Calculated properties

Q: What does r2SCAN+rVV10 give for C14H12N2O4 (P-1) (-1.6% biaxial strain in the (001) plane)?
A: The energy relative to the unstrained cell is 0.223 meV/atom and the mean in-plane stress, positive in tension is -0.152 GPa.

Q: What does OFR2 give for SnInSb (P3m1, no. 156) (+1.5% uniaxial strain along [0001]) (remark: doubtful)?
A: The energy relative to the unstrained cell is 2.108 meV/atom.

Task: estimate the MACE-MPA-0 (machine-learned potential) result for Mn₂WB₄ (Immm, no. 71) (+4.5% biaxial strain in the (010) plane).
Answer: energy relative to the unstrained cell 56.56 meV/atom and mean in-plane stress, positive in tension 22.50 GPa

Q: What does PBEsol give for Al₂AuAgO₄ (P6̄m2, no. 187) (+2% uniaxial strain along [0001])?
A: The energy relative to the unstrained cell is 5.917 meV/atom and the uniaxial stress, positive in tension is 8.715 GPa.

Task: estimate the PET-OMat-S (machine-learned potential) result for CSi₃ (P6̄m2, no. 187) (+0.75% biaxial strain in the (0001) plane).
Answer: energy relative to the unstrained cell 0.388 meV/atom and mean in-plane stress, positive in tension 0.616 GPa

Q: What does MACE-MPA-0 (machine-learned potential) give for B₅N₂P₂As (I4̄m2, no. 119) (-3% uniaxial strain along [001], other dimensions held)?
A: The energy relative to the unstrained cell is 8.294 meV/atom and the uniaxial stress, positive in tension is -9.409 GPa.

Task: estimate the SevenNet-l3i5 (machine-learned potential) result for Co₄N (Pm3̄m, no. 221) (+2.4% biaxial strain in the (001) plane, other dimensions held).
Answer: energy relative to the unstrained cell 15.88 meV/atom and mean in-plane stress, positive in tension 9.914 GPa

Q: What does WC give for cubic AlAs (+2.4% shear strain between [001] and [110])?
A: The energy relative to the unstrained cell is 2.111 meV/atom and the shear stress is 1.230 GPa.

Q: What does non-SCC DFTB (tight binding) give for moganite (SiO2) (C2/c) (+1.5% biaxial strain in the (100) plane)?
A: The energy relative to the unstrained cell is 0.605 meV/atom and the mean in-plane stress, positive in tension is 0.517 GPa.

Task: estimate the PBEsol+D3(BJ) result for Hg₃CdMgS₅ (R3m, no. 160) (-3% biaxial strain in the (10-10) plane).
Answer: energy relative to the unstrained cell 9.206 meV/atom and mean in-plane stress, positive in tension -2.006 GPa

Task: estimate the PBEsol+D3(BJ) result for rocksalt CdS (+4.5% uniaxial strain along [001]).
Answer: energy relative to the unstrained cell 13.40 meV/atom and uniaxial stress, positive in tension 4.874 GPa

Task: estimate the rev-vdW-DF2 result for Sb2S7 (P-1) (-3% biaxial strain in the (001) plane).
Answer: energy relative to the unstrained cell 6.326 meV/atom and mean in-plane stress, positive in tension -1.311 GPa